DFT results

- Cl5Cs3I2Sn2 (I4/mmm): r2SCAN+rVV10 effective mass of holes in the a–b plane 0.17 m_e
- Cl6FeKY (C2): r2SCAN+U+rVV10 hole eff. mass (5° from a) 13 m_e, hole effective mass at 5° from the normal to the ab plane 24 m_e
- AcO6PtPu (P-31c): r²SCAN effective mass of holes in the a–b plane 10 m_e, effective hole mass along the crystallographic c axis 15 m_e
- Na5AlS4 (P21/m): r²SCAN hole mass 6° off the bc-plane normal 3.2 m_e, b-axis hole mass m_h,b 3.6 m_e, effective hole mass along a direction tilted 6° from the c axis 15 m_e
- Co3O16P4V (Pm): r2SCAN+U hole effective mass at 3° from the normal to the ab plane 5.1 m_e, hole eff. mass (3° from a) 50 m_e
- Br6Na2Tc (P2_1/c): r2SCAN+rVV10 effective hole mass along the crystallographic c axis 3.4 m_e, b-axis hole mass m_h,b 4.0 m_e, m_h* normal to the bc plane 6.8 m_e
- YRhTeO6 (P-31c): r²SCAN effective mass of holes in the a–b plane 5.8 m_e, effective hole mass along the crystallographic c axis 13 m_e
- monoclinic O3V2: r2SCAN+U hole mass 11° off the bc-plane normal 2.4 m_e, b-axis hole mass m_h,b 11 m_e, effective hole mass along a direction tilted 11° from the c axis 11 m_e
- Cl5CsLiY (C2/c): r2SCAN+rVV10 m_h* normal to the bc plane 6.0 m_e, b-axis hole mass m_h,b 12 m_e, effective hole mass along the crystallographic c axis 44 m_e
- RbPbVO5 (C2/c): r²SCAN hole mass 4° off the bc-plane normal 3.2 m_e, effective hole mass along a direction tilted 4° from the c axis 4.4 m_e
- KAl2(PO4)2F·4H2O (Pba2): r2SCAN+rVV10 b-axis hole mass m_h,b 16 m_e, effective mass of holes in the a direction 18 m_e
- KHCl2 (I4/mcm): r2SCAN+rVV10 effective mass of holes in the a–b plane 1.1 m_e, effective hole mass along the crystallographic c axis 22 m_e
- SrLaON (R3m): r²SCAN effective mass of holes in the a–b plane 2.8 m_e, effective hole mass along the crystallographic c axis 5.6 m_e
- C10H18BrNO4S (P2_1): r2SCAN+rVV10 b-axis hole mass m_h,b 2.9 m_e, effective mass of holes in the a direction 31 m_e
- hexagonal F6GeRb2 (P6_3mc): r²SCAN effective mass of holes in the a–b plane 28 m_e, effective hole mass along the crystallographic c axis 30 m_e
- Cu4(NH3)(CN2)2 (P6_3mc): r²SCAN effective mass of holes in the a–b plane 1.9 m_e, effective hole mass along the crystallographic c axis 1.3 m_e